First-principles data

We ran r²SCAN+U fit to orders on Fe11Ti4O20 in C2/c (transition: Curie) and found that its mean-field Curie temperature from energy mapping is 434 K, its paramagnetic Curie temperature θp by total-energy mapping of magnetic orders is -148 K, its width of the magnon spectrum from mapping the energies of magnetic orders onto a spin model is 99 meV and its spin-wave stiffness constant from a fit to the energies of magnetic configurations is 50 meV Å².